{"compound": "Mn3MoN4", "space_group": "I-42m", "method": "r2SCAN meta-GGA", "net magnetization [μ_B/atom]": 0.00}
{"compound": "La6IrO12", "space_group": "R-3", "method": "r2SCAN meta-GGA", "net magnetization [μ_B/atom]": 0.00}
{"compound": "Sr2YbTaO6", "space_group": "P21/c", "method": "r2SCAN meta-GGA", "net magnetization [μ_B/atom]": 0.00}
{"compound": "KCu2TeCl8", "space_group": "P-1", "method": "r2SCAN+rVV10", "net magnetization [μ_B/atom]": 0.00}
{"compound": "Rb3LiZn2F9", "space_group": "P-3m1", "method": "r2SCAN meta-GGA", "net magnetization [μ_B/atom]": 0.07}
{"compound": "Zr8O3N9", "space_group": "R-3", "method": "r2SCAN meta-GGA", "net magnetization [μ_B/atom]": 0.00}
{"compound": "Fe2SbTe3", "space_group": "Pm", "method": "r2SCAN meta-GGA", "net magnetization [μ_B/atom]": 0.00}
{"compound": "B2 LuPd", "method": "DFT-LDA", "net magnetization [μ_B/atom]": 0.00}
{"compound": "Fe2PtPd4Ni5", "space_group": "Pm", "method": "DFT (PBEsol)", "net magnetization [μ_B/atom]": 0.90}
{"compound": "VP5O15", "space_group": "Pc", "method": "r2SCAN+rVV10", "net magnetization [μ_B/atom]": 0.10}
{"compound": "LiZrSb", "space_group": "P4/nmm", "method": "r2SCAN+rVV10", "net magnetization [μ_B/atom]": 0.00}
{"compound": "ScZnIn", "space_group": "P63mc", "method": "r2SCAN meta-GGA", "net magnetization [μ_B/atom]": 0.00}
{"compound": "Pt2GeO6", "space_group": "P42/mnm", "method": "r2SCAN meta-GGA", "net magnetization [μ_B/atom]": 0.00}
{"compound": "AgSn4(PO4)6", "space_group": "P-1", "method": "r2SCAN meta-GGA", "net magnetization [μ_B/atom]": 0.03}
{"compound": "HfSnO4", "space_group": "Cmmm", "method": "HSE06 hybrid DFT", "net magnetization [μ_B/atom]": 0.00}
{"compound": "zircon-type PrVO4", "method": "r2SCAN meta-GGA", "remark": "4f moments left out", "net magnetization [μ_B/atom]": 0.00}
{"compound": "AlCrTe4", "space_group": "P2/m", "method": "r2SCAN+rVV10", "net magnetization [μ_B/atom]": 0.00}
{"compound": "SnHPO3", "space_group": "P-3", "method": "r2SCAN meta-GGA", "net magnetization [μ_B/atom]": 0.00}
{"compound": "NaGa2Sn2", "space_group": "I4/mmm", "method": "r2SCAN+rVV10", "net magnetization [μ_B/atom]": 0.00}
{"compound": "K2PtAs2", "space_group": "Cmcm", "method": "r2SCANh", "net magnetization [μ_B/atom]": 0.00}
{"compound": "PbFe2ZrO6", "space_group": "R32", "method": "DFT (PBEsol)", "net magnetization [μ_B/atom]": 0.59}
{"compound": "NaLaRu4As4", "space_group": "P4/mmm", "method": "r2SCAN meta-GGA", "net magnetization [μ_B/atom]": 0.00}
{"compound": "Ni2RhPt8", "space_group": "P-1", "method": "r2SCAN meta-GGA", "net magnetization [μ_B/atom]": 0.50}
{"compound": "Cs3CuF6", "space_group": "P-1", "system": "at 4 GPa", "method": "DFT (PBEsol)", "net magnetization [μ_B/atom]": 0.20}
{"compound": "Li6IrO6", "space_group": "R-3", "method": "r2SCAN meta-GGA", "net magnetization [μ_B/atom]": 0.00}
{"compound": "Sr2EuTl3", "space_group": "P4/mmm", "method": "r2SCAN meta-GGA", "net magnetization [μ_B/atom]": 0.00}
{"compound": "MgCr2B6", "space_group": "Immm", "method": "r2SCAN meta-GGA", "net magnetization [μ_B/atom]": 0.00}
{"compound": "NaCePo2", "space_group": "R-3m", "method": "r2SCAN+rVV10", "net magnetization [μ_B/atom]": 0.00}
{"compound": "Cs2Pa2USe6", "space_group": "C2/m", "method": "r2SCAN+rVV10", "net magnetization [μ_B/atom]": 0.55}
{"compound": "Ti4VN4", "space_group": "I4/m", "method": "r2SCAN meta-GGA", "net magnetization [μ_B/atom]": 0.16}
{"compound": "SrCaV(PO4)2", "space_group": "P-1", "method": "r2SCAN+U", "net magnetization [μ_B/atom]": 0.00}
{"compound": "Y4RuGa", "space_group": "C2/c", "method": "r2SCAN meta-GGA", "net magnetization [μ_B/atom]": 0.10}